formula  space group  method  result
PrRbTe₄  P4/nbm  r2SCAN+rVV10  average net Bader charge per Rb atom 0.79 e; average net Bader charge per Pr atom 1.72 e; average net Bader charge per Te atom -0.63 e
Cs4GeO4  P-1  r2SCAN  average net Bader charge per Cs atom 0.82 e; average net Bader charge per Ge atom 2.32 e; average net Bader charge per O atom -1.40 e
ScCu4ZnGa2  R-3m  r2SCAN  average net Bader charge per Sc atom 1.55 e; average net Bader charge per Cu atom -0.39 e; average net Bader charge per Zn atom 0.21 e; average net Bader charge per Ga atom -0.09 e
AgBaSb  I4₁md  r2SCAN+rVV10  average net Bader charge per Ba atom 1.33 e; average net Bader charge per Ag atom -0.37 e; average net Bader charge per Sb atom -0.96 e
CoNbTe₅  Cmcm  r2SCAN+rVV10  average net Bader charge per Co atom 0.10 e; average net Bader charge per Nb atom 1.24 e; average net Bader charge per Te atom -0.27 e
Au₂PdZn₆  C2/m  r2SCAN  average net Bader charge per Pd atom -0.67 e; average net Bader charge per Au atom -0.68 e; average net Bader charge per Zn atom 0.34 e
C₁₄H₁₄BrF₃O₂  P-1  r2SCAN+rVV10  average net Bader charge per C atom 0.23 e; average net Bader charge per H atom 0.09 e; average net Bader charge per O atom -1.15 e; average net Bader charge per Br atom -0.11 e; average net Bader charge per F atom -0.68 e
C₇H₆AgF₃N₂O₂  P-1  r2SCAN+rVV10  average net Bader charge per Ag atom 0.63 e; average net Bader charge per C atom 0.74 e; average net Bader charge per O atom -1.25 e; average net Bader charge per N atom -1.26 e; average net Bader charge per H atom 0.22 e; average net Bader charge per F atom -0.68 e
Cu₄PdY₅  P4/mmm  r2SCAN  average net Bader charge per Y atom 1.54 e; average net Bader charge per Pd atom -1.70 e; average net Bader charge per Cu atom -1.50 e
Hf₃In₄  P4/mbm  r2SCAN  average net Bader charge per Hf atom 0.75 e; average net Bader charge per In atom -0.57 e
Ge₄IrRh₂  C2/m  r2SCAN  average net Bader charge per Rh atom -0.50 e; average net Bader charge per Ir atom -0.83 e; average net Bader charge per Ge atom 0.46 e
RbTeS3  P-1  r2SCAN+rVV10  average net Bader charge per Rb atom 0.83 e; average net Bader charge per Te atom 1.24 e; average net Bader charge per S atom -0.69 e
Ca6Sn2NSe  Fm-3m  r2SCAN+rVV10  average net Bader charge per Ca atom 1.36 e; average net Bader charge per Sn atom -2.26 e; average net Bader charge per N atom -2.06 e; average net Bader charge per Se atom -1.60 e
Cu₂IrPt  R-3m  r2SCAN  average net Bader charge per Ir atom -0.30 e; average net Bader charge per Pt atom -0.34 e; average net Bader charge per Cu atom 0.32 e
Eu₆O₁₂Se  R-3  r2SCAN  average net Bader charge per Eu atom 2.05 e; average net Bader charge per Se atom 2.79 e; average net Bader charge per O atom -1.26 e
Al₃Sc₂Zn₃  Pmmm  r2SCAN  average net Bader charge per Sc atom 1.37 e; average net Bader charge per Zn atom -0.71 e; average net Bader charge per Al atom -0.20 e
ordered Rb₀.₅Na₀.₅FeCl₄  C2/m  r2SCAN+U+rVV10  average net Bader charge per Rb atom 0.90 e; average net Bader charge per Na atom 0.89 e; average net Bader charge per Fe atom 1.63 e; average net Bader charge per Cl atom -0.63 e
CuCd2(PO4)2  P-1  r2SCAN+U  average net Bader charge per Cu atom 1.29 e; average net Bader charge per Cd atom 1.44 e; average net Bader charge per P atom 3.86 e; average net Bader charge per O atom -1.49 e
Br₄Cl₂Cs₂Pu  C2/m  r2SCAN+U  average net Bader charge per Cs atom 0.88 e; average net Bader charge per Pu atom 2.17 e; average net Bader charge per Br atom -0.64 e; average net Bader charge per Cl atom -0.68 e
C₁₀H₂₃NOZn  P-1  r2SCAN+rVV10  average net Bader charge per N atom -1.08 e; average net Bader charge per H atom 0.00 e; average net Bader charge per Zn atom 1.07 e; average net Bader charge per C atom 0.12 e; average net Bader charge per O atom -1.23 e
Mg₃O₈Ta₂  Cmce  r2SCAN  average net Bader charge per Mg atom 1.77 e; average net Bader charge per Ta atom 2.83 e; average net Bader charge per O atom -1.37 e
Cu₆PtRh  P4/mmm  r2SCAN  average net Bader charge per Rh atom -0.37 e; average net Bader charge per Pt atom -0.69 e; average net Bader charge per Cu atom 0.18 e
CePt₅Sb  P-1  r2SCAN  average net Bader charge per Ce atom 1.74 e; average net Bader charge per Pt atom -0.51 e; average net Bader charge per Sb atom 0.82 e
Cs₃Se₆Sr₂U  C2/m  r2SCAN+rVV10  average net Bader charge per Cs atom 0.77 e; average net Bader charge per Sr atom 1.51 e; average net Bader charge per U atom 2.05 e; average net Bader charge per Se atom -1.23 e